DFT results

r2SCAN + spin-orbit coupling run on FeAsO4 (P6422) finished: MAE/V = -0.097 MJ/m³, magnetocrystalline energy = -0.065 meV per magnetic atom
LDA run on Ta4CoP (I422), neutral Ta-on-Co antisite, 24-atom cell finished: DOS near E_F (about ±0.4 eV) = 0.719 states/eV per atom
r²SCAN run on ordered ZnSnAs0.5P1.5 (C2) finished: E_above_hull = 3 meV atom⁻¹, atomisation energy per atom = 3.08 eV atom⁻¹, volumetric mass density = 4.79 g/cc, SOC-corrected formation energy = -0.267 eV atom⁻¹
r2SCAN+rVV10 run on Li3ErY2Te6 (C2/m) finished: formation energy from the elements = -1.5 eV atom⁻¹
PBEsol+DMFT at 600 K with U = 7.2 eV and a fixed double counting, paramagnetic run on Co2Al3 intermetallic (I4/mmm), u: 7.2, double counting: fixed, bands: pbesol, kelvin: 600 finished: calculated paramagnetic-phase band gap from dynamical mean-field theory = 0.0 eV, ratio of the DMFT effective mass to the band mass = 1.61, electronic specific heat coefficient γ per formula unit from dynamical mean-field theory = 19.1 mJ/(mol K²), largest long-lived local moment of the paramagnet along a single axis from dynamical mean-field theory = 0.31 μB, maximum DMFT instantaneous local moment √⟨m_z²⟩ = 1.34 μB
rVV10 run on C22H32O4 (P-1) finished: calculated bandgap energy = 2.7 eV
r²SCAN run on Ba5V2O4S8 (Cmce) finished: hole effective mass along the a axis = 1.7 m₀, effective mass of holes in the c direction = 1.9 m₀
r2SCAN+rVV10 run on GeO (Pmn21), at 600 K finished: frequency below which phonons contribute 50% of κ_L in 100 nm grains = 77 cm-1, frequency below which phonons contribute 90% of κ_L in 100 nm grains = 226 cm-1